DFT results

Compound & Space group & Theory & Acoustic phonons' share of the electrons' resistance, to the nearest 5% [%] & Momentum relaxation time of electrons [fs] & Electron mobility from full matrix elements, along the best axis [cm²/(V s)] & Size of the Seebeck coefficient with 10¹⁸ electrons per cm³, by that model [μV/K] & Electrons' density-of-states mass on HSE06's bands [mₑ] & Electron mobility in the basal plane, where the crystal is tetragonal, trigonal or hexagonal [cm²/(V s)] \\
\hline
cristobalite-type boron arsenate & I-4, #82 & PBEsol, with HSE06's band energies & 15 & 30 & 83 & 390 & 0.64 & 81 \\